First-principles data

At the r2SCAN level, SrAu4As4 (I4/m) shows a unit cell volume of 416.1 Å³, a number of atoms in the cell of 18 and a volume per atom of 23.12 Å³.

At the r2SCAN level, Ag2InGe (P6_3/mmc) shows a unit cell volume of 153.9 Å³ and a number of formula units Z of 2.

According to r2SCAN, Sc2MoN4 (Fddd) has a cell volume of 718.6 Å³ and a number of atoms in the cell of 56.

According to PBEsol, Au3Al (P6_3/mmc) has a volume of the unit cell (Z = 2) of 131.4 Å³.

According to PBEsol, vacancy-ordered double perovskite Rb2PtCl6 (Fm-3m) has a unit cell volume of 967.6 Å³ and a number of formula units Z of 4.

According to LDA, Hf4AlC2As (P-6m2) has a cell volume of 124.5 Å³ and a number of formula units Z of 1.

At the SevenNet-l3i5 (machine-learned potential) level, SrMgO2 (Pnma) shows a unit cell volume of 218.9 Å³ and a number of atoms in the cell of 16.

According to r2SCAN, Nd2SnS5 (Pbam) has a unit cell volume of 353.9 Å³, a number of atoms in the cell of 16 and a volume per atom of 22.12 Å³.

According to revPBE, rock-salt HfN (Fm-3m) has a unit cell volume (Z = 4) of 95.30 Å³ and a volume per atom of 11.91 Å³.

At the PBE level, ScHfRhPt (F-43m) shows a unit cell volume (16 atoms) of 284.5 Å³.

At the HSE06 level, CaIrFeGe2 (F222) shows a unit-cell volume of 355.8 Å³ and a number of atoms in the cell of 20.

At the HSE06 level, InAlO3 (P6_3/mmc) shows a volume of the conventional unit cell (Z = 2) of 108.2 Å³.

According to r2SCAN, beta-cristobalite SiO2 (I-42d) has a volume of the conventional unit cell (12 atoms) of 180.3 Å³.

According to PET-MAD-S 1.6 (machine-learned potential), Fr4ZnP2 (R-3m) has a cell volume (hexagonal axes, 21 atoms) of 922.3 Å³.

At the r2SCAN level, Hf3GaC (Cmcm) shows a volume of the unit cell of 339.0 Å³ and a number of formula units Z of 4.

According to r2SCAN, WTiCo8Al2 (P3m1) (remark: doubtful) has a volume of the unit cell of 145.3 Å³ and a number of formula units Z of 1.

At the rVV10 level, Nb2Si4C5 (R-3m) shows a volume of the conventional unit cell (hexagonal axes) of 383.3 Å³ and a number of atoms in the cell of 33.

According to r2SCAN, GeSn2 (P-3m1) has a unit cell volume (Z = 4) of 372.9 Å³.

According to r2SCAN+rVV10, CePuH2Cl4 (P-6m2) has a unit cell volume (Z = 1) of 171.0 Å³.

At the CHGNet 0.3.0 (machine-learned potential) level, BaSrCa4La2Ni2 (I4/mmm) shows a cell volume V of 742.9 Å³, a number of formula units Z of 2 and a volume per atom of 37.15 Å³.

At the r2SCAN level, CaSi(BO3)2 (R-3) shows a volume of the conventional unit cell (hexagonal axes, 30 atoms) of 282.6 Å³ and a volume per atom of 9.420 Å³.

According to r2SCAN, MgZn4Se5 (I-4m2) has a cell volume of 468.3 Å³, a number of atoms in the cell of 20 and a volume per atom of 23.42 Å³.

According to PBEsol, Os4GeSn3 (R3) has a unit cell volume (hexagonal axes) of 397.6 Å³, a number of atoms in the cell of 24 and a volume per atom of 16.57 Å³.

At the PBE level, ErPtSn (P-62m) shows a cell volume of 194.4 Å³ and a number of atoms in the cell of 9.

At the optB86b-vdW level, Pb4V2O4(Se2O5)(SeO3)4 (Fdd2) shows a conventional cell volume of 3960 Å³ and a number of atoms in the cell of 264.

According to r2SCAN+rVV10, Tl2NbVCl6 (P-3m1) has a unit cell volume (Z = 1) of 245.9 Å³ and a volume per atom of 24.59 Å³.

At the HSE06 level, BaSr5Mg2Ag4 (I4/mmm) shows a cell volume V of 812.3 Å³, a number of atoms in the cell of 24 and a volume per atom of 33.84 Å³.

At the SevenNet-l3i5+D3(BJ) (machine-learned potential) level, zavaritskite (BiOF) (P4/nmm) shows a cell volume of 87.46 Å³ and a number of atoms in the cell of 6.

At the r2SCAN level, UNbC2 (R-3m) shows a cell volume (hexagonal axes, 12 atoms) of 156.5 Å³.

According to SevenNet-l3i5 (machine-learned potential), NbN (I41md) has a unit cell volume of 88.59 Å³, a number of atoms in the cell of 8 and a volume per atom of 11.07 Å³.

At the r2SCAN+rVV10 level, MnNBr (Pmmn) shows a volume of the unit cell (6 atoms) of 99.72 Å³.

At the optB86b-vdW level, Ca2CuO2Cl (R-3m) shows a cell volume V (hexagonal axes) of 322.6 Å³ and a number of formula units Z of 3.